{"formula": "MnSbSe4", "sg": "C2/m", "xc": "r2SCAN+rVV10", "mean Bader atomic volume of manganese [Å^3]": 10.5, "mean Bader atomic volume of antimony [Å^3]": 19.1, "mean Bader atomic volume of selenium [Å^3]": 28.5}
{"formula": "Ba4Ge2Te5Se3", "sg": "P1", "xc": "r2SCAN+rVV10", "rigidity modulus [GPa]": 13.6, "elastic modulus [GPa]": 35.3, "Poisson's coefficient ν": 0.30, "theoretical density [g/cm3]": 5.35, "bulk modulus (K) [GPa]": 28.7, "elastic anisotropy index Aᵁ": 1.7}
{"formula": "ScSeF", "sg": "P6_3mc", "xc": "PBEsol", "θ_D from elastic constants [K]": 369.0}
{"formula": "Te2SO7", "sg": "Pmn2_1", "case": "carbon dopant on an oxygen site, Wyckoff position 2a at (0, 0.36, 0.22), chemical potentials most favourable to the defect", "xc": "r2SCAN+rVV10 with HSE06 band edges", "remark": "The perfect crystal gains by a distortion that a defect or a carrier set off in another calculation, so it is probably unstable at 0 K, and these numbers are for the undistorted form", "E_f(q = +2, E_F = E_VBM) [eV]": 0.21, "E_f(q = +1, E_F = E_VBM) [eV]": 2.26, "E_f(q = 0, E_F = E_VBM) [eV]": 4.36, "E_f(q = -1, E_F = E_VBM) [eV]": 6.54, "E_f(q = -2, E_F = E_VBM) [eV]": 8.98}
{"formula": "C30H24N6", "sg": "P-1", "xc": "HSE06", "calculated E_g [eV]": 2.5}
{"formula": "amorphous La2O3", "case": "Sb on La's site", "xc": "HSE06", "remark": "this method failed its lab check; a learned potential made the glass", "std. dev. of the +2/+1 charge transition level (above VBM, over sites) [eV]": 0.39, "std. dev. of the +1/0 charge transition level (above VBM, over sites) [eV]": 0.44, "std. dev. of the 0/-1 charge transition level (above VBM, over sites) [eV]": 0.29, "std. dev. of the +2/0 charge transition level (above VBM, over sites) [eV]": 0.38}
{"formula": "Ca3Ni4Zn4", "sg": "I-43m", "xc": "r2SCAN", "n(Ni 3d) per atom summed over filled states": 9.1, "barycentre of the filled part of the Ni 3d band referenced to the Fermi energy [eV]": -1.75, "n(Zn 3d) per atom summed over filled states": 10, "barycentre of the filled part of the Zn 3d band referenced to the Fermi energy [eV]": -7.20}
{"formula": "LiMn2Ga intermetallic", "sg": "Fm-3m", "xc": "r2SCAN", "K_0 [GPa]": 71}
{"formula": "beryllium neptunium iodide (Be2NpI8)", "sg": "C2/m", "case": "237Np Mössbauer spectrum", "xc": "r2SCAN+rVV10", "isomer shift (IS) at the Np site relative to NpAl2 [mm/s]": 3}
{"formula": "CaY2Au intermetallic", "sg": "Cmcm", "xc": "r2SCAN", "remark": "metallic, and in good metals electrons carry most of the heat", "B/G ratio": 3.00, "longitudinal sound velocity v_L [km/s]": 3.21, "transverse speed of sound [km/s]": 1.54, "Debye sound velocity v_D [km/s]": 1.73, "Debye temperature (Θ_D) [K]": 166, "minimum lattice thermal conductivity [W/m-K]": 0.36}
{"formula": "YInSn", "sg": "P3m1", "xc": "r2SCAN", "electric field gradient (EFG) V_zz at tin nuclei [×10²¹ V/m²]": 1.79, "η of the EFG at Sn": 0.00}
{"formula": "bismuth scandium sulfide (BiScS3)", "sg": "P2_1/m", "case": "antisite bismuth on the sulfur sublattice, atomic position 2e: 0.73, 0.25, 0.97", "xc": "r2SCAN+rVV10 with HSE06 band edges", "remark": "further charges may be stable", "unpaired electron count at charge +3": 0.00, "unpaired electron count at charge 0": 1, "unpaired electron count at charge -1": 0.00}
{"formula": "Hf2Pt9Zn intermetallic", "sg": "P4/mmm", "xc": "r2SCAN", "η of the EFG at Hf": 0.00, "electric field gradient (EFG) V_zz at zinc nuclei [×10²¹ V/m²]": 0.57, "η of the EFG at Zn": 0.00}
{"formula": "Fe(CF3SO3)2·6H2O", "sg": "P-1", "xc": "r2SCAN+U+rVV10", "m_e* (DOS) [mₑ]": 17, "effective conduction band density of states (300 K) [cm^-3]": 1.7e+21, "energy difference from the first conduction band to the next with the same spin [eV]": 0.10, "energy distance to the bottom of the conduction band of opposite spin [eV]": 0.23, "density of states effective mass of holes [mₑ]": 21, "N_V (300 K) [cm^-3]": 2.5e+21}
{"formula": "strontium bismuth phosphide (Sr6Bi2P)", "sg": "P2_1/c", "xc": "r2SCAN+rVV10 shifted to the HSE06 gap", "optical absorption coefficient for vertical transitions at a wavelength of 589 nm [per μm]": 27}
{"formula": "europium carbide (EuC10)", "sg": "Im-3", "xc": "r2SCAN", "avg. Bader charge (Eu) [e]": 1.42, "avg. Bader charge (C) [e]": -0.14}
{"formula": "ordered ZnS0.5Se0.5", "sg": "I-42d", "case": "(110) biaxial strain, ε = -1%", "xc": "r2SCAN", "remark": "without LO-TO splitting", "highest-frequency Γ mode without LO–TO splitting [cm^-1]": 319}
{"formula": "sodium indium chloride (Na5InCl6)", "sg": "C2/m", "xc": "r2SCAN+rVV10", "shortest Na–Cl distance [angstrom]": 2.68, "shortest In–Cl distance [angstrom]": 3.04}
{"formula": "lithium plutonium bromide (LiPu3Br8)", "sg": "R-3m", "xc": "r2SCAN+rVV10", "D(E_F) with spin-orbit interaction [per eV per atom]": 0.59}
{"formula": "actinium indium plutonium oxide (AcInPuO6)", "sg": "P-31c", "xc": "r2SCAN", "magnetic moment [Bohr magnetons per atom]": 0.2}
{"formula": "Sr2RhGa6 intermetallic", "sg": "P-3m1", "xc": "r2SCAN", "absorption cross section per unit volume of a small sphere in water from 400 to 700 nm [μm²/μm³]": 19, "absorption cross section per unit volume of a small sphere in water from 700 to 1350 nm [μm²/μm³]": 3.4}
{"formula": "C17H14N2O", "sg": "P-1", "xc": "r2SCAN+rVV10", "elastic stiffness constant C44 [GPa]": 5.3, "elastic stiffness constant C55 [GPa]": 5.6, "elastic stiffness constant C66 [GPa]": 5.5, "elastic stiffness constant C14 [GPa]": 0.4, "elastic stiffness constant C15 [GPa]": -4.9, "elastic stiffness constant C16 [GPa]": 2.7}
{"formula": "vanadium platinum boride (VPtB)", "sg": "Cmcm", "xc": "r2SCAN", "electric field gradient (EFG) V_zz at vanadium nuclei [×10²¹ V/m²]": 1.72, "η of the EFG at V": 0.07, "V quadrupolar coupling magnitude [MHz]": 2.16, "frequency of the uppermost V NQR line [MHz]": 0.464}
{"formula": "Tl3PaGe2Te6", "sg": "C2/m", "xc": "r2SCAN+rVV10", "electric field gradient (EFG) V_zz at protactinium nuclei [×10²¹ V/m²]": 10.9, "η of the EFG at Pa": 0.10, "electric field gradient (EFG) V_zz at germanium nuclei [×10²¹ V/m²]": -1.72, "η of the EFG at Ge": 0.10, "Ge quadrupolar coupling magnitude [MHz]": 8.13, "frequency of the uppermost Ge NQR line [MHz]": 1.35}